Computed values

Crystal	Symmetry	Case	Theory	Remark	Result
Y6CSe2S3	C2/m, No. 12	-	r²SCAN	-	field gradient Vzz (C) -0.56 ×10²¹ V/m²; field gradient's asymmetry (C) 0.48; field gradient Vzz (Se) 1.57 ×10²¹ V/m²; field gradient's asymmetry (Se) 0.96
ZnMoSc2	P4/mmm, No. 123	-	r²SCAN	-	formation energy -0.04 eV/atom
Ca3Si2P4 (10-1) surface	P2_1/c, No. 14	Si-terminated, with SiP beneath, from the bulk band edges	HSE	-	surface electron affinity 2.93 eV
F-43m CdS(110) on Fd-3m C(110)	-	-	r2SCAN+rVV10	-	shortest distance across 1.85 Å
ScLiCs2Cl6	R-3m, No. 166	Li self-interstitial (Li_{i}), in the growth that favours it most	r2SCAN+rVV10 with HSE06 band edges	further charges may be stable	formation energy with Fermi level at valence band top (charge +1) -3.64 eV; formation energy with Fermi level at valence band top (charge 0) 0.39 eV
ordered MnAs0.75P0.25	Pmm2, No. 25	-	r²SCAN	metallic, and in good metals electrons carry most of the heat	bulk over shear modulus 1.50; longitudinal sound speed 4.76 km/s; transverse sound speed 2.83 km/s; mean sound speed 3.13 km/s; Debye temperature 365 K; minimum lattice thermal conductivity 0.89 W/(m K)
a-Hf0.31Al0.3Ti0.21Y0.18O1.76	-	-	r2SCAN+rVV10	a learned potential made the glass; this method failed its lab check; its conductivities tend to be low	Allen-Feldman thermal conductivity at 300 K 0.927 W/(m K); thermal diffusivity at 300 K 0.365 mm²/s
PdCaGe	Imm2, No. 44	-	r²SCAN	metallic, and in good metals electrons carry most of the heat	bulk over shear modulus 2.19; longitudinal sound speed 4.68 km/s; transverse sound speed 2.49 km/s; mean sound speed 2.79 km/s; Debye temperature 306 K; minimum lattice thermal conductivity 0.73 W/(m K)
Sc4SnC2Bi	P-6m2, No. 187	-	r²SCAN	-	states at the Fermi level 0.44 per eV per atom
BaTeS2O8	C2/m, No. 12	-	r²SCAN	-	electrons per atom (filled shells, S 3p) 1.2; band centre from the valence band top (filled shells, S 3p) -7.95 eV; electrons per atom (filled shells, O 2p) 4.8; band centre from the valence band top (filled shells, O 2p) -4.76 eV
RuPt6Ni	P4/mmm	-	GGA-PBEsol	-	net magnetic moment 0.08 μB/atom
RhCr4Ta5	P4/mmm, No. 123	-	r²SCAN	-	mean Bader basin volume (Ta) 15.7 Å³; mean Bader basin volume (Cr) 13.2 Å³; mean Bader basin volume (Rh) 18.3 Å³
CaAl2O4 (monocalcium aluminate)	P6_3, No. 173	-	r2SCAN + SOC	-	r2SCAN gap with the coupling 4.97 eV
Ga4La2Ba6O15	Cc, No. 9	-	r²SCAN	-	mean electron effective mass 0.48 m_e
tetragonal thallium indium ditelluride	I4/mcm, No. 140	on the r2SCAN+rVV10 structure	B3LYP	-	calculated least direct gap 1.54 eV
GaNi14Ta	P4/mmm, No. 123	-	r²SCAN	-	volume 11.1 Å³/atom
BaCuSe2O8	P-1, No. 2	-	r2SCAN and HSE06	-	strongest infrared line 813 cm-1; strongest infrared line's intensity 1192 km/mol; total infrared intensity 5181 km/mol; highest polar longitudinal frequency 928 cm-1
PtRu4Y5	P4/mmm, No. 123	-	r²SCAN	metallic, and in good metals electrons carry most of the heat	bulk over shear modulus 2.40; longitudinal sound speed 4.62 km/s; transverse sound speed 2.39 km/s; mean sound speed 2.68 km/s; Debye temperature 295 K; minimum lattice thermal conductivity 0.72 W/(m K)
Ag2Ca6S	P2_1/c, No. 14	-	r²SCAN	-	mean Bader basin volume (Ca) 20.0 Å³; mean Bader basin volume (Ag) 65.0 Å³; mean Bader basin volume (S) 33.8 Å³
Cu2PtIn	P4/mmm	-	r²SCAN	-	shear modulus 47.8 GPa; Young's modulus 130 GPa; Poisson ratio 0.36; density 12.4 g/cm³; hydrostatic bulk modulus 156 GPa; universal anisotropy index 0.69
SrHfSi3O9	P-6c2	electrons	HSE06 + SOC	-	Seebeck coefficient at 600 K (doping 1e+18 per cm³) -494 μV/K; Seebeck coefficient at 600 K (doping 1e+19 per cm³) -298 μV/K; Seebeck coefficient at 600 K (doping 1e+20 per cm³) -125 μV/K
GaZnSc2	P4/mmm, No. 123	substitutional In impurity at the Ga site (InGa), 1 in 8	SOGGA	-	density of states within about 0.4 eV of the Fermi level 0.659 states/eV per atom
Hf2FePdSb2	I-42d	-	r²SCAN	signs depend on the cell's orientation	piezoelectric stress coefficient (e14) 0.33 C/m²; piezoelectric stress coefficient (e36) 0.58 C/m²
RbFeInF6	C2	-	r2SCAN+U	-	formation energy -2.78 eV/atom